{"compound": "Cu2ZnO2", "space_group": "Pca21", "method": "DFT (r2SCAN)", "mass density [g/cm³]": 6.14, "cohesive energy [eV per atom]": 3.89, "density of states at the Fermi level [per eV per atom]": 0.021}